Computed values

r2SCAN+rVV10 predicts that InCr2V2Te8 (indium chromium vanadium telluride) [Imm2] has a shortest V–Te distance of 2.67 Å, a shortest Cr–Te distance of 2.70 Å and a shortest In–Te distance of 2.74 Å. r2SCAN gives ZrPtSn intermetallic [P63mc] a shortest Pt–Sn distance of 2.72 Å and a shortest Zr–Pt distance of 2.78 Å. r2SCAN gives the (0 0 1) facet of TiAl3-type VPt3 (half a layer of Pt termination above VPt) an outward relaxation of surface Pt atoms relative to the slab center of -0.41 Å. PBEsol gives PbGeP2 [I-42d] (on the lattice of CdGeP2) a wavenumber of the lowest-lying optical phonon at the Brillouin zone centre (negative if imaginary) of -104.0 cm-1. LDA predicts that BaTl2 intermetallic [Imma] has an electronic density of states near the Fermi level (within about 0.2 eV) of 0.287 states/eV per atom. r2SCAN gives ErNiSn intermetallic [Pnma] (remark: metallic, and in good metals electrons carry most of the heat) a Pugh ratio (K/G) of 2.15, a compressional wave velocity of 4.12 km/s, a transverse wave speed cT of 2.21 km/s, a mean acoustic wave velocity of 2.47 km/s, a θD of 272 K and a κL,min of 0.65 W/(m K). PBEsol gives BaAl2B2O7 [Cmcm] an average electron effective mass of 0.44 m0. r2SCAN+rVV10 predicts that the tetragonal MoO2 (100)/orthorhombic RuAs2 (010) interface has a smallest cross-interface atomic separation of 1.80 Å and an interfacial dipole shift of 1.43 eV. r2SCAN+rVV10 gives Rb3BP2 [C2/c] an rms displacement of Rb along the a axis at 298 K of 0.182 Å, a b-axis RMS displacement of Rb at 298 K of 0.163 Å, a Rb c-axis RMS displacement at 298 K of 0.170 Å, an rms displacement of B along the a axis at 298 K of 0.134 Å, a b-axis RMS displacement of B at 298 K of 0.135 Å and a B c-axis RMS displacement at 298 K of 0.131 Å. r2SCAN+rVV10 with HSE06 band edges predicts that F-43m ZnTe(100) on Fm-3m HgF2(100) has a VBM of ZnTe relative to HgF2 of 2.53 eV and a CBM of ZnTe relative to HgF2 of 2.08 eV. r2SCAN predicts that VWNi6 intermetallic [Pmm2] has a net spin moment of 0.00 μB/atom. r2SCAN gives SrAl2H8 (strontium aluminum hydride) [C2/m] a m*_DOS (electrons) of 0.61 m0, an effective density of states for electrons at T = 300 K of 1.2e+19 per cm³, a gap to the next-higher conduction band of 1.35 eV, a hole eff. mass of 1.1 m0, a hole density-of-states effective mass of 3.5 m0 and an effective density of states at the valence band edge at 300 K of 1.6e+20 per cm³.